Calculated properties

AuCuSn2 (space group Imm2) | PET-OMat-S (machine-learned potential) | cell volume V (Z = 4) 347.2 Å³ | volume per atom 21.70 Å³
Cs2HgPdCl6 (space group I4/mmm) | r²SCAN+rVV10 | cell volume V (20 atoms) 577.8 Å³
lutetium scandium tungsten nitride (Lu2Sc4WN8) (space group Imm2) | r2SCAN | cell volume V 373.2 Å³ | number of atoms in the cell 30 | volume per atom 12.44 Å³
Au-Cd compound Au2Cd (space group Immm) | PBEsol | cell volume V (Z = 2) 106.6 Å³ | volume per atom 17.77 Å³
Cd5S2SeTe2 (space group R3m) | r2SCAN | cell volume V (hexagonal axes) 894.4 Å³ | number of atoms in the cell 30
yttrium gallium aluminum nitride (YGa4AlN6) (space group P3m1) | r2SCAN | cell volume V (Z = 1) 146.7 Å³ | volume per atom 12.22 Å³
scandium titanium nitride (ScTi2N2) (space group R-3m) | r²SCAN+rVV10 | cell volume V (hexagonal axes, 15 atoms) 178.7 Å³
Pt-Nb-V compound Pt4NbV3 (space group I4/mmm) | HSE12 | cell volume V 230.3 Å³ | number of atoms in the cell 16 | volume per atom 14.39 Å³